r²SCAN predicts that Ca2Pd2Pt (space group C2/c) has an absolute value of the nuclear quadrupole coupling constant of palladium of 182 MHz and a maximum palladium nuclear quadrupole resonance (NQR) frequency of 53.1 MHz.